Computed values

| Compound | Symmetry | Method | Result |
|---|---|---|---|
| CaPd2Au4 | I4/mmm | DFT-PBEsol | unit cell volume 252.2 Å³; number of formula units Z 2 |
| InGaPAs | R3m | PBE+D3(BJ) | unit cell volume (hexagonal axes) 292.4 Å³; number of formula units Z 3 |
| RbAg3Te2 | C2/m | r²SCAN+D4 | unit cell volume 423.2 Å³; number of atoms in the cell 12 |
| MgScTa | I4mm | LDA+SOC | unit cell volume (6 atoms) 117.9 Å³ |
| Ga2TeSe | P4mm | optB88-vdW | unit cell volume 101.4 Å³; number of formula units Z 1 |
| SrPd3Si2 | Imma | DFT-r2SCAN | unit cell volume 420.0 Å³; number of formula units Z 4 |
| BaPbHf2O6 | Imm2 | DFT-PBEsol | unit cell volume 285.6 Å³; number of atoms in the cell 20 |
| WMoSi4 | P4/mmm | PET-OMat-S (machine-learned potential) | unit cell volume (6 atoms) 81.75 Å³ |
| K8Pd6Se13 | R-3m | DFT-r2SCAN | unit cell volume (hexagonal axes) 2232 Å³; number of formula units Z 3; volume per atom 27.55 Å³ |
| BaVRuH6 | Fdd2 | DFT-r2SCAN | unit cell volume (72 atoms) 865.4 Å³ |
| GaAl4As5 | Imm2 | DFT-PBEsol | unit cell volume 459.6 Å³; number of formula units Z 2; volume per atom 22.98 Å³ |
| LiZrRhGe | F-43m | DFT-PBEsol | unit cell volume (Z = 4) 236.2 Å³ |